Q: What does HSE06 give for C10H6N8 [P2_1/c, No. 14]?
A: The theoretical smallest valence-to-conduction band separation at the same k-point is 2.81 eV and the theoretical Eg^SOC is 2.79 eV.

Q: What does r²SCAN give for ThNbN3 [Cmcm, No. 63]?
A: The theoretical smallest valence-to-conduction band separation at the same k-point is 1.36 eV and the theoretical Eg^SOC is 1.38 eV.

Q: What does HSE06 give for K3TlTh2S6 [C2/m]?
A: The theoretical smallest valence-to-conduction band separation at the same k-point is 2.48 eV, the theoretical Eg^SOC is 2.15 eV and the theoretical SOC-corrected minimum direct gap is 2.46 eV.

Task: estimate the HSE06 result for Li2PaUO6 [R-3].
Answer: theoretical smallest valence-to-conduction band separation at the same k-point 3.83 eV

Task: estimate the HSE06 result for MgIBr [C2/m, No. 12].
Answer: theoretical smallest valence-to-conduction band separation at the same k-point 4.73 eV, theoretical Eg^SOC 4.45 eV and theoretical SOC-corrected minimum direct gap 4.45 eV

Task: estimate the HSE06 result for Sr2Ir(OH)8 [P2_1/c, No. 14].
Answer: theoretical smallest valence-to-conduction band separation at the same k-point 2.16 eV

Q: What does HSE06 give for CaTi2SnO6 [Amm2, No. 38]?
A: The theoretical smallest valence-to-conduction band separation at the same k-point is 2.89 eV.

Task: estimate the HSE06 result for RbLaIn2Cl6 [R3, No. 146].
Answer: theoretical smallest valence-to-conduction band separation at the same k-point 4.39 eV and theoretical Eg^SOC 4.17 eV

Q: What does r²SCAN+rVV10 give for C14H17N3 [P-1, No. 2]?
A: The theoretical smallest valence-to-conduction band separation at the same k-point is 2.84 eV.

Q: What does HSE06 give for CeCuOS [P4/nmm, No. 129]?
A: The theoretical smallest valence-to-conduction band separation at the same k-point is 2.54 eV.

Q: What does HSE06 give for GaSe2 [C2/m]?
A: The theoretical smallest valence-to-conduction band separation at the same k-point is 0.85 eV.

Q: What does HSE06 give for MnCr(PO4)2 [P21/m]?
A: The theoretical smallest valence-to-conduction band separation at the same k-point is 2.99 eV.